Compound & Symmetry & Method & Result \\
\hline
zirconium orthosilicate (ZrSiO$_4$) & Cmmm, #65 & PET-OMAD-S+D3(BJ) (machine-learned potential) & conventional cell volume 121.7 Å³; number of atoms in the cell 12; volume per atom 10.14 Å³ \\
rock-salt ScN & Fm-3m & WC & conventional cell volume 89.44 Å³; number of atoms in the cell 8 \\